Calculated properties

## Mg₅Ga₂Bi intermetallic [I4/mcm]
DFT (r2SCAN) results
remark: metallic, and in good metals electrons carry most of the heat
Pugh's ratio B/G: 3.52
compressional wave velocity: 3.14 km/s
shear wave velocity: 1.43 km/s
average acoustic velocity: 1.61 km/s
characteristic Debye temperature Θ: 170 K
minimum lattice thermal conductivity: 0.42 W/m-K

## MoRhIr₂ intermetallic [Ama2]
DFT (r2SCAN) results
remark: metallic, and in good metals electrons carry most of the heat
Pugh's ratio B/G: 1.87
compressional wave velocity: 5.88 km/s
shear wave velocity: 3.28 km/s
average acoustic velocity: 3.65 km/s
characteristic Debye temperature Θ: 449 K
minimum lattice thermal conductivity: 1.2 W/m-K